formula, space group, theory, remark, result
PaS₂Br₂, "C2/m, No. 12", r2SCAN+rVV10, -, energy above hull (E_hull) 61 meV atom⁻¹; cohesive energy of the solid 4.63 eV/atom; crystal density 5.10 g/cc; heat of formation with spin-orbit effects included -1.432 eV/atom
Na₃Al₂As₃, "Cmcm, No. 63", r2SCAN, -, energy above hull (E_hull) 0.0 meV atom⁻¹; cohesive energy of the solid 3.03 eV/atom; crystal density 3.09 g/cc
K₃TaPo₄, "I4̄3m, No. 217", r2SCAN+rVV10, "One compound that might be among its lowest competing phases, Ta21Po13 (structure by analogy, space group P6mm, with 136 atoms in its primitive cell), went uncalculated, so the energy above the hull may be too low", energy above hull (E_hull) 19 meV atom⁻¹
ZnPtO3, R-3, r2SCAN, -, energy above hull (E_hull) 40 meV atom⁻¹; cohesive energy of the solid 4.15 eV/atom; crystal density 9.44 g/cc; heat of formation with spin-orbit effects included -1.029 eV/atom
KTl2InF6, I4/m, r2SCAN, -, energy above hull (E_hull) 0.0 meV atom⁻¹; cohesive energy of the solid 3.80 eV/atom; crystal density 6.09 g/cc; heat of formation with spin-orbit effects included -2.494 eV/atom
C₁₀H₁₀F₂N₆O₆, "P2₁/c, No. 14", r2SCAN+rVV10, -, energy above hull (E_hull) 161 meV atom⁻¹; cohesive energy of the solid 4.95 eV/atom; crystal density 1.91 g/cc
Sr₂GaSbSe₅, "Cmc2₁, No. 36", r2SCAN+rVV10, -, energy above hull (E_hull) 9 meV atom⁻¹; cohesive energy of the solid 3.93 eV/atom; crystal density 5.25 g/cc; heat of formation with spin-orbit effects included -1.349 eV/atom
K3NdP2S8, P21/c, r2SCAN+rVV10, 4f levels left out, energy above hull (E_hull) 0.0 meV atom⁻¹; crystal density 2.67 g/cc